Crystal & Symmetry & Functional & Remark & Result \\
\hline
Hf$_{2}$N$_{5}$Ti$_{2}$V & R3m, #160 & PBE & - & volume of the conventional unit cell (hexagonal axes) 308.6 Å³; number of formula units Z 3 \\
ordered Cd$_{0.25}$Hg$_{0.25}$Zn$_{0.5}$Se & P$\bar{4}$2m, #111 & HSE06 & - & unit cell volume 208.3 Å³; number of atoms in the cell 8 \\
CaInZn$_{2}$ & P4/mmm, #123 & PBEsol & - & unit cell volume 83.24 Å³; number of formula units Z 1 \\
C$_{2}$SnZnZr$_{4}$ & P$\bar{6}$m2, #187 & PBEsol & - & volume of the unit cell (8 atoms) 137.0 Å³; volume per atom 17.13 Å³ \\
ordered Hg$_{0.5}$Cd$_{0.5}$Se$_{0.5}$Te$_{0.5}$ & I$\bar{4}$m2, #119 & PBEsol & - & conventional cell volume 1006 Å³; number of atoms in the cell 32 \\
σ-Al$_{4}$Ta$_{11}$ & - & r2SCAN & - & unit-cell volume 518.1 Å³; number of formula units Z 2; volume per atom 17.27 Å³ \\
La$_{3}$Pt$_{4}$Sc & P4/mmm, #123 & HSE03 & - & unit-cell volume (8 atoms) 181.5 Å³ \\
HfO$_{6}$Sr$_{2}$Zr & P4/mmm, #123 & PET-OMat-S (machine-learned potential) & - & cell volume 143.6 Å³; number of formula units Z 1 \\
AuIn$_{16}$Nb$_{15}$O$_{48}$ & P1, #1 & r2SCAN+rVV10 & - & cell volume (80 atoms) 1286 Å³ \\
InN$_{4}$Sc$_{3}$ & R$\bar{3}$m, #166 & LDA & - & unit cell volume (hexagonal axes) 270.2 Å³; number of formula units Z 3; volume per atom 11.26 Å³ \\
BaRh2Sb2 & I4/mmm & r2SCAN & - & volume of the unit cell 250.3 Å³; number of formula units Z 2; volume per atom 25.03 Å³ \\
Cu2GeTe3 & Cc & r2SCAN+rVV10 & - & volume of the conventional unit cell (Z = 4) 633.1 Å³; volume per atom 26.38 Å³ \\
Pb$_{2}$Rh & Fm$\bar{3}$m, #225 & WC & - & cell volume V (12 atoms) 285.2 Å³ \\
2H-AgGaO2 & P63/mmc & PBE & - & unit cell volume 99.83 Å³; number of atoms in the cell 8 \\
Ba$_{4}$O$_{7}$SSn$_{2}$ & C2/m, #12 & r2SCAN+rVV10 & - & unit cell volume (Z = 2) 504.8 Å³; volume per atom 18.03 Å³ \\
HfNiSi & F-43m & SCAN & - & unit cell volume 186.9 Å³; number of formula units Z 4; volume per atom 15.58 Å³ \\
Mo$_{2}$S$_{3}$Se & P3m1, #156 & rev-vdW-DF2 & - & volume of the conventional unit cell 110.8 Å³; number of formula units Z 1 \\
ordered Cd$_{0.5}$Hg$_{0.5}$S$_{0.25}$Se$_{0.25}$Te$_{0.5}$ & Amm2, #38 & r2SCAN & - & cell volume (16 atoms) 499.9 Å³ \\
Ga2Al2PN3 & Pmm2 & PBE & - & volume of the unit cell 105.5 Å³; number of formula units Z 1 \\
Fe$_{2}$Mn$_{3}$Ni$_{2}$Ru & R3m, #160 & PBEsol & doubtful & unit-cell volume (hexagonal axes) 261.3 Å³; number of atoms in the cell 24 \\
As$_{2}$Ga$_{3}$In$_{3}$Sb$_{4}$ & C222, #21 & r2SCAN & - & unit cell volume (Z = 2) 574.4 Å³ \\
Cs$_{3}$Se$_{4}$Ta & I$\bar{4}$3m, #217 & HSEsol & - & unit cell volume 636.6 Å³; number of formula units Z 2 \\
ScNiSn & Pnma & r2SCAN & - & unit-cell volume (12 atoms) 215.6 Å³ \\
Ag$_{4}$InZn & P4/mmm, #123 & r2SCAN & - & volume of the conventional unit cell 105.5 Å³; number of atoms in the cell 6 \\